Computed values

monoclinic Ni₂Co(PO₄)₂ [P2₁] / Boltzmann equation in r2SCAN+U / off-diagonal share of the phonon thermal conductivity at 300 K in an r2SCAN+U BTE calculation 6.05 % / mean phonon Γ/ω at 300 K (r2SCAN+U BTE) 1.70 %